Simulation summary

r2SCAN+rVV10 predicts that CH8BLiN2O [C2/c] has a number of electrons in occupied 2p states per B atom of 2.9, a centroid of the occupied B 2p PDOS (E_VBM = 0) of -1.09 eV, a number of electrons in occupied 2p states per C atom of 1.6, a centroid of the occupied C 2p PDOS (E_VBM = 0) of -5.69 eV, a number of electrons in occupied 2p states per O atom of 4.8 and a centroid of the occupied O 2p PDOS (E_VBM = 0) of -2.54 eV. r2SCAN meta-GGA gives Ba2PdGa10 [I4/mmm] a number of electrons in occupied 4p states per Ga atom of 2.2 and a DOS-weighted average of E − EF over occupied Ga 4p states of -3.25 eV. r2SCAN meta-GGA predicts that La4N3S [R-3m] has a number of electrons in occupied 3p states per S atom of 4.6 and a DOS-weighted average of E − EF over occupied S 3p states of -4.04 eV. r2SCAN+rVV10 gives LiBaGaSb2 [I-4m2] a number of electrons in occupied 5p states per Ba atom of 6.0, a centroid of the occupied Ba 5p PDOS (E_VBM = 0) of -14.29 eV, a number of electrons in occupied 4s states per Ga atom of 1.2, a centroid of the occupied Ga 4s PDOS (E_VBM = 0) of -7.08 eV, a number of electrons in occupied 4p states per Ga atom of 2.1 and a number of electrons in occupied 5s states per Sb atom of 1.6. r2SCAN meta-GGA gives BaCaAgF7 [P21/c] a number of electrons in occupied 4d states per Ag atom of 8.9, a centroid of the occupied Ag 4d PDOS (E_VBM = 0) of -3.54 eV, a number of electrons in occupied 5p states per Ba atom of 5.9, a centroid of the occupied Ba 5p PDOS (E_VBM = 0) of -9.08 eV, a number of electrons in occupied 2p states per F atom of 5.7 and a centroid of the occupied F 2p PDOS (E_VBM = 0) of -2.14 eV. r2SCAN meta-GGA predicts that CaLaPd5Ge2 [P4/mmm] has a number of electrons in occupied 5d states per La atom of 2.1, a DOS-weighted average of E − EF over occupied La 5d states of -3.11 eV, a number of electrons in occupied 4f states per La atom of 0.2, a DOS-weighted average of E − EF over occupied La 4f states of -2.83 eV, a number of electrons in occupied 4d states per Pd atom of 9.3 and a DOS-weighted average of E − EF over occupied Pd 4d states of -3.30 eV. r2SCAN meta-GGA predicts that Sc2Ir12Si7 [P-6] has a number of electrons in occupied 3d states per Sc atom of 1.8, a DOS-weighted average of E − EF over occupied Sc 3d states of -2.45 eV, a number of electrons in occupied 5d states per Ir atom of 8.1, a DOS-weighted average of E − EF over occupied Ir 5d states of -3.42 eV, a number of electrons in occupied 3p states per Si atom of 2.8 and a DOS-weighted average of E − EF over occupied Si 3p states of -4.92 eV. r2SCAN meta-GGA gives Hf5Ge3N [P63/mcm] a number of electrons in occupied 2p states per N atom of 4.1 and a DOS-weighted average of E − EF over occupied N 2p states of -4.90 eV. r2SCAN+rVV10 gives AlSnSe [R-3m] a number of electrons in occupied 3p states per Al atom of 1.6, a number of electrons in occupied 5s states per Sn atom of 1.3, a DOS-weighted average of E − EF over occupied Sn 5s states of -8.41 eV, a number of electrons in occupied 5p states per Sn atom of 2.8, a DOS-weighted average of E − EF over occupied Sn 5p states of -3.50 eV and a number of electrons in occupied 4p states per Se atom of 4.5. r2SCAN meta-GGA predicts that α'-Sr2SiO4 [Pnma] has a number of electrons in occupied 3p states per Si atom of 0.9, a centroid of the occupied Si 3p PDOS (E_VBM = 0) of -3.44 eV, a number of electrons in occupied 2p states per O atom of 5.3 and a centroid of the occupied O 2p PDOS (E_VBM = 0) of -1.89 eV. r2SCAN meta-GGA gives CaRhPdIn [F-43m] a number of electrons in occupied 4d states per Rh atom of 8.7, a DOS-weighted average of E − EF over occupied Rh 4d states of -2.01 eV, a number of electrons in occupied 4d states per Pd atom of 9.5, a DOS-weighted average of E − EF over occupied Pd 4d states of -3.22 eV, a number of electrons in occupied 5s states per In atom of 1.3 and a DOS-weighted average of E − EF over occupied In 5s states of -6.08 eV. r2SCAN meta-GGA gives Na4NpTa3N8 [R-3m] a number of electrons in occupied 6d states per Np atom of 1.8, a DOS-weighted average of E − EF over occupied Np 6d states of -4.85 eV, a number of electrons in occupied 5f states per Np atom of 3.8, a DOS-weighted average of E − EF over occupied Np 5f states of -2.08 eV, a number of electrons in occupied 5d states per Ta atom of 2.6 and a DOS-weighted average of E − EF over occupied Ta 5d states of -4.73 eV. r2SCAN meta-GGA predicts that BaSr5Mg6 [Cmmm] has a number of electrons in occupied 5p states per Ba atom of 6.0 and a DOS-weighted average of E − EF over occupied Ba 5p states of -14.06 eV. r2SCAN+rVV10 predicts that C20H31N8O11V3Zn2 [P1] has a number of electrons in occupied 2p states per O atom of 4.9, a centroid of the occupied O 2p PDOS (E_VBM = 0) of -2.64 eV, a number of electrons in occupied 2p states per N atom of 3.5, a centroid of the occupied N 2p PDOS (E_VBM = 0) of -5.05 eV, a number of electrons in occupied 1s states per H atom of 0.7 and a centroid of the occupied H 1s PDOS (E_VBM = 0) of -5.73 eV. r2SCAN meta-GGA predicts that Rh3Si4 [Pnma] has a number of electrons in occupied 4d states per Rh atom of 8.4, a DOS-weighted average of E − EF over occupied Rh 4d states of -3.85 eV, a number of electrons in occupied 3p states per Si atom of 2.6 and a DOS-weighted average of E − EF over occupied Si 3p states of -4.80 eV. r2SCAN meta-GGA gives Rb2Al2O(AsO4)2 [P-1] a number of electrons in occupied 4p states per As atom of 1.2, a centroid of the occupied As 4p PDOS (E_VBM = 0) of -4.50 eV, a number of electrons in occupied 2p states per O atom of 5.1 and a centroid of the occupied O 2p PDOS (E_VBM = 0) of -2.04 eV.